With HSE, we obtain for a neutral S vacancy (Vac_{S}) (site 2 of 4) in VCsP2S7 (C2) (33-atom host supercell, chemical potentials taken from the elemental phases) an E_form of 1.19 eV. With r²SCAN, we obtain for Sr3Ru2Ge7 (Cmmm) a Sr 4d projected DOS at the Fermi level (states/eV per Sr atom) of 0.32, a Ru 4d projected DOS at the Fermi level (states/eV per Ru atom) of 0.75, a Ge 4s projected DOS at the Fermi level (states/eV per Ge atom) of 0.065 and a Ge 4p projected DOS at the Fermi level (states/eV per Ge atom) of 0.38.